Within r2SCAN meta-GGA, Ra3Ti2O7 (I4/mmm) is found to have a m_e* of 0.77 m₀.

Within r2SCAN+rVV10, Sr3Pa2MgP6 (C2/m) is found to have a m_e* of 0.74 m₀.

C6H11NO4 (C2) was studied in r2SCAN+rVV10, where its m_e* equals 3.70 m₀.

BiCdInCl6 (P-31c) was studied in r2SCAN+rVV10, where its m_e* equals 1.10 m₀.